DFT results

DFT-PBEsol predicts that AgCdAsS4 in I-4 has a min. optical phonon freq. at Γ (imag. as negative) of 42.57 1/cm, a one-third of the trace of the high-frequency dielectric tensor of 6.660 and a n_avg (long-wavelength limit, mean over directions) of 2.581.
DFT-r2SCAN predicts that MgRuSn4 in I4/mcm has a closest Mg–Ru contact distance of 2.83 Å and a closest Ru–Sn contact distance of 2.85 Å.
r2SCAN+rVV10 gives monoclinic V2WSe6 in C2/m, #12 an EFG V_zz (V) of -4.51 ×10²¹ V/m², an EFG asymmetry parameter η at the V site of 0.24, a V quadrupolar coupling constant C_Q (absolute value) of 5.68 MHz, a highest nuclear quadrupole resonance frequency of vanadium of 1.21 MHz, an EFG V_zz (W) of -21.8 ×10²¹ V/m² and an EFG asymmetry parameter η at the W site of 0.42.
r2SCAN+U predicts that inverse spinel NiAl2O4 in Imma, #74 has a log-log slope of magnetic moment versus volume of 0.01 and an incompressibility K of 226 GPa.